DFT results

Within DFT (r2SCAN), tetragonal CGe$_{2}$Pb$_{2}$Sn (I-4m2) is found to have a unit-cell volume (12 atoms) of 315.3 Å³. marcasite-type OsP$_{2}$ was studied in DFT (r2SCAN), where its conventional cell volume (6 atoms) equals 88.68 Å³. Within rev-vdW-DF2, orthorhombic F$_{3}$Sb (Ama2) (remark: doubtful) is found to have a cell volume (Z = 4) of 254.8 Å³. TaRh2Al (I4/mmm) was studied in DFT (r2SCAN), where its unit cell volume (Z = 2) equals 118.1 Å³. Within DFT (r2SCAN), tetragonal CuN$_{2}$S$_{2}$Y$_{3}$ (P-4m2) is found to have a conventional cell volume of 163.1 Å³ and a number of formula units Z of 1. Within MACE-MPA-0 (machine-learned potential), cubic Au$_{3}$W (Fm-3m) is found to have a unit cell volume of 274.9 Å³ and a number of formula units Z of 4. Within DFT (r2SCAN), rhombohedral In$_{3}$Na$_{3}$S$_{8}$Sn (R-3m) is found to have a unit cell volume (hexagonal axes) of 1002 Å³, a number of atoms in the cell of 45 and a volume per atom of 22.27 Å³. Within DFT (r2SCAN), orthorhombic CaGaSi (Pmmm) is found to have a unit cell volume (6 atoms) of 128.6 Å³.